DFT results

formula & space group & functional & result \\
\hline
GeSi2 & Imma & LDA & volume of the unit cell 246.3 Å³; number of formula units Z 4; volume per atom 20.52 Å³ \\
Na2ThBr6 & P-31m & optB88-vdW & unit cell volume 297.1 Å³; number of atoms in the cell 9 \\